{"compound": "normal spinel Mg₂SnO₄", "method": "PBE", "volume of the conventional unit cell [Å³]": 652.2, "number of formula units Z": 8}
{"compound": "Fe2IrZn", "space_group": "P4/mmm", "method": "r2SCAN", "unit cell volume (Z = 1) [Å³]": 52.00}
{"compound": "CoSb2O6", "space_group": "P42/mnm", "method": "HSE06+D3", "remark": "D3 may have made this false", "unit cell volume (Z = 2) [Å³]": 198.4}
{"compound": "AgSO₄", "space_group": "I4̄", "method": "PBEsol", "unit cell volume (12 atoms) [Å³]": 165.2, "volume per atom [Å³]": 13.77}
{"compound": "TaNbCo₂", "space_group": "P2₁/m", "method": "MACE-MPA-0 (machine-learned potential)", "volume of the unit cell [Å³]": 114.8, "number of formula units Z": 2}
{"compound": "Cs₂MgPd₂Se₄", "space_group": "Fmmm", "method": "HSEsol", "unit cell volume (Z = 4) [Å³]": 1069}
{"compound": "KSmS₂", "space_group": "R3̄m", "method": "MACE-MPA-0 (machine-learned potential)", "volume of the conventional unit cell (hexagonal axes, 12 atoms) [Å³]": 330.1, "volume per atom [Å³]": 27.51}
{"compound": "LiY₃Pd₂Mg₂", "space_group": "R3̄m", "method": "PET-OMat-S (machine-learned potential)", "unit cell volume (hexagonal axes) [Å³]": 574.7, "number of atoms in the cell": 24}
{"compound": "PtPdPb₄", "space_group": "P4/mmm", "method": "r2SCAN", "volume of the unit cell [Å³]": 153.8, "number of atoms in the cell": 6}
{"compound": "Ba₃Sr₂CaPd₃Ag₃", "space_group": "C2", "method": "r²SCAN+D3(BJ)", "unit-cell volume (Z = 2) [Å³]": 712.9, "volume per atom [Å³]": 29.70}
{"compound": "Cd₂ZnS₂Te", "space_group": "P3m1", "method": "PBEsol", "conventional cell volume [Å³]": 154.2, "number of atoms in the cell": 6}
{"compound": "Mg₃Zn₃S₄Te₂", "space_group": "P3m1", "method": "MACE-MPA-0 (machine-learned potential)", "conventional cell volume (12 atoms) [Å³]": 300.8}
{"compound": "ZnInAl", "space_group": "P4/nmm", "method": "PET-OMAD-S (machine-learned potential)", "volume of the unit cell [Å³]": 113.8, "number of formula units Z": 2}
{"compound": "NaYRuH₆", "space_group": "F4̄3m", "method": "HSE06", "volume of the unit cell (36 atoms) [Å³]": 339.9}
{"compound": "Zr₃TiO₈", "space_group": "Pmm2", "method": "r2SCAN", "conventional cell volume [Å³]": 132.1, "number of formula units Z": 1}
{"compound": "Ti₂CrSn₄", "space_group": "P1̄", "method": "r2SCAN", "conventional cell volume [Å³]": 599.2, "number of formula units Z": 4}